Tl2Ge2Te3 [#5] by r2SCAN+rVV10 => heat of formation -0.10 eV/atom
VO2 [#87] by r2SCAN+U => heat of formation -2.40 eV/atom; vs experimental value: VO2 (P21/c): formation enthalpy -172 kcal/mol, or -2.486 eV/atom (298 K)
La2NiAs2 [P63/mmc] by DFT-r2SCAN => heat of formation -1.42 eV/atom
Na2LiF3 [#71] by PBE+D3(BJ) => heat of formation -2.82 eV/atom